Within r2SCAN meta-GGA, KLaS₄ (P4/nbm, No. 125) is found to have a volume of the unit cell (12 atoms) of 303.8 Å³. LaRhSi₂ (Cmcm, No. 63) was studied in r2SCAN meta-GGA, where its unit cell volume equals 309.3 Å³ and its number of atoms in the cell equals 16.